First-principles data

Ge<sub>2</sub>Pd<sub>2</sub>Si (space group R3m, No. 160) by DFT-PBEsol → cell volume (hexagonal axes) 608.7 Å³, number of formula units Z 6
orthorhombic Al<sub>6</sub>Mn by PET-OMat-S (machine-learned potential) → cell volume 428.1 Å³, number of atoms in the cell 28, volume per atom 15.29 Å³
Nb<sub>3</sub>Ta<sub>3</sub>Zn<sub>4</sub> (space group Amm2, No. 38) by DFT-PBE → cell volume 332.8 Å³, number of formula units Z 2
BiBr<sub>6</sub>Rb<sub>2</sub>Tl (space group P2<sub>1</sub>/c, No. 14) by r2SCAN+rVV10 → cell volume 745.4 Å³, number of formula units Z 2, volume per atom 37.27 Å³